Q: What does r2SCAN give for CaCu2SiS4 (I-42m)?
A: The unit-cell volume (Z = 2) is 313.3 Å³.

Q: What does r2SCAN give for Sc₂PdGe₃ (#194)?
A: The volume of the unit cell (Z = 4) is 436.6 Å³.